We ran DFT-r2SCAN on cubic GaPdScZn [F-43m, No. 216] and found that its average Bader volume of Sc is 10.8 Å³, its average Bader volume of Pd is 20.2 Å³, its average Bader volume of Zn is 14.9 Å³ and its average Bader volume of Ga is 16.9 Å³.

We ran DFT-r2SCAN on tetragonal GaPt12Zn3 [P4/mmm, No. 123] and found that its average Bader volume of Pt is 16.5 Å³, its average Bader volume of Zn is 9.7 Å³ and its average Bader volume of Ga is 10.2 Å³.

When tetragonal Mg30NiO32V [P4/mmm, No. 123] is calculated with r2SCAN+U, the average Bader volume of Mg is 4.5 Å³, the average Bader volume of Ni is 8.6 Å³, the average Bader volume of V is 9.4 Å³ and the average Bader volume of O is 13.9 Å³.

We ran r2SCAN+rVV10 on monoclinic C15H22N2 [P21, No. 4] and found that its average Bader volume of C is 9.4 Å³, its average Bader volume of H is 6.7 Å³ and its average Bader volume of N is 17.3 Å³.

When tetragonal AgZnZr4 [P4/mmm, No. 123] is calculated with DFT-r2SCAN, the average Bader volume of Zr is 19.1 Å³, the average Bader volume of Ag is 24.5 Å³ and the average Bader volume of Zn is 21.2 Å³.

We ran DFT-r2SCAN on tetragonal Ag5F8La [I-4m2, No. 119] and found that its average Bader volume of Ag is 18.1 Å³, its average Bader volume of La is 17.3 Å³ and its average Bader volume of F is 13.2 Å³.

When monoclinic CuSSe2Y4 [P2/m, No. 10] is calculated with DFT-r2SCAN, the average Bader volume of Y is 16.1 Å³, the average Bader volume of Cu is 29.9 Å³, the average Bader volume of Se is 31.6 Å³ and the average Bader volume of S is 27.9 Å³.

We ran DFT-r2SCAN on orthorhombic AlGaSc3 [Cmcm, No. 63] and found that its average Bader volume of Ga is 27.4 Å³ and its average Bader volume of Al is 27.8 Å³.

When rhombohedral AtBr2Fr [R-3m, No. 166] is calculated with r2SCAN+rVV10, the average Bader volume of Fr is 42.5 Å³, the average Bader volume of At is 44.4 Å³ and the average Bader volume of Br is 37.8 Å³.

When triclinic C17H14CoN2O4 [P-1, No. 2] is calculated with r2SCAN+rVV10, the average Bader volume of N is 13.0 Å³, the average Bader volume of H is 6.1 Å³, the average Bader volume of Co is 10.3 Å³, the average Bader volume of C is 9.1 Å³ and the average Bader volume of O is 16.3 Å³.

We ran DFT-r2SCAN on orthorhombic GaPdScY [Amm2, No. 38] and found that its average Bader volume of Y is 16.3 Å³, its average Bader volume of Sc is 12.9 Å³, its average Bader volume of Pd is 28.5 Å³ and its average Bader volume of Ga is 26.8 Å³.

We ran DFT-r2SCAN on tetragonal Ba2Pt4SnZn3 [P-4m2, No. 115] and found that its average Bader volume of Ba is 24.2 Å³, its average Bader volume of Pt is 25.8 Å³, its average Bader volume of Zn is 14.4 Å³ and its average Bader volume of Sn is 20.3 Å³.

When tetragonal C14H24FeKN8 [I4/m, No. 87] is calculated with r2SCAN+rVV10, the average Bader volume of K is 22.5 Å³, the average Bader volume of Fe is 7.8 Å³, the average Bader volume of C is 9.4 Å³, the average Bader volume of N is 18.3 Å³ and the average Bader volume of H is 5.8 Å³.

We ran DFT-r2SCAN on Y2Au5Ga3 [Cmc21] and found that its average Bader volume of Y is 15.2 Å³, its average Bader volume of Au is 23.6 Å³ and its average Bader volume of Ga is 14.8 Å³.

We ran r2SCAN+rVV10 on monoclinic BaBr3Cu [P21/c, No. 14] and found that its average Bader volume of Ba is 26.8 Å³, its average Bader volume of Cu is 14.5 Å³ and its average Bader volume of Br is 35.2 Å³.

We ran DFT-r2SCAN on hexagonal DyMgPd [P-62m, No. 189] and found that its average Bader volume of Dy is 18.9 Å³, its average Bader volume of Mg is 7.9 Å³ and its average Bader volume of Pd is 37.4 Å³.